Calculated properties

Crystal & Space group & Theory & Result \\
\hline
CoPZr & Pnma, #62 & HSE06 with spin–orbit coupling & intrinsic Seebeck coefficient along the c axis at 300 K -62 μV/K; intrinsic Seebeck coefficient along the c axis at 600 K -64 μV/K; intrinsic Seebeck coefficient along the c axis at 900 K -58 μV/K \\
BCaNPd & P4/nmm, #129 & DFT (r2SCAN) & Fermi-level density of states 0.090 per eV per atom \\
Au₂Co₂O₅ & Cm, #8 & r²SCAN+U & magnetization M 0.00 μB/atom \\
CoMo₆ & I4/mmm, #139 & MACE-MPA-0 (machine-learned potential) & cell volume per atom 15.0 Å³/atom \\